Calculated properties

Compound	Symmetry	Method	Result
Mg2HfTiO6	R3	r2SCAN	unit-cell volume (hexagonal axes, 30 atoms) 324.9 Å³
D019 MoCo3	-	EAM (force field)	unit-cell volume 97.70 Å³; number of atoms in the cell 8; volume per atom 12.21 Å³
Ba6AgIn	P-6m2	r2SCAN	unit-cell volume 355.2 Å³; number of atoms in the cell 8
Ca4SnN4	P-1, No. 2	r2SCAN+rVV10	unit-cell volume 296.3 Å³; number of atoms in the cell 18; volume per atom 16.46 Å³
W3CrO12	Pmm2, No. 25	SevenNet-l3i5 (machine-learned potential)	unit-cell volume (Z = 1) 225.5 Å³; volume per atom 14.09 Å³
Al2NbVTe6	C2/c, No. 15	r2SCAN+rVV10	unit-cell volume 2182 Å³; number of formula units Z 8; volume per atom 27.27 Å³
Sc2ZnPd	Fm-3m, No. 225	SCAN	unit-cell volume 287.9 Å³; number of atoms in the cell 16
Sc2Fe3Co	P6_3/mmc, No. 194	r2SCAN	unit-cell volume 174.5 Å³; number of atoms in the cell 12; volume per atom 14.54 Å³